HSE gives Hf3Zr3Ge2Si in P-62m (remark: doubtful: it includes the strain energy of another functional's geometry) a formation energy of -0.7 eV per atom.
r2SCAN+rVV10 gives SnZnCu2Te2S2 in C2 a formation energy of -0.4 eV per atom.
LDA gives Al3Hf4 in P6/mmm a formation energy of -0.4 eV per atom.
r2SCAN+rVV10 predicts that GaY8Te4S3 in R-3m has a formation energy of -1.8 eV per atom.